Simulation summary

compound; space group; functional; result
rhombohedral NaK3Cs4Cl8; R-3m; r2SCAN+rVV10 shifted to the HSE06 gap; "refractive index at long wavelengths 1.58; electronic permittivity 2.50; refractive index at 589 nm 1.60; birefringence at long wavelengths 0.004; birefringence at 589 nm 0.005; Abbe number 49"
tetragonal BaO2; I4/mmm; DD-r2SCANH; theoretical band gap 5.2 eV
tetragonal Zn5AgCu4; P4/mmm; r2SCAN meta-GGA; "width of hyperbolic range 0.00 eV; mean interband ε2 from 800 to 2500 nm 10"
(H3O)UVO6; P21/c; r2SCAN+rVV10; "electron mass (along b) 3.1 m_e; electron mass (along c) 4.8 m_e"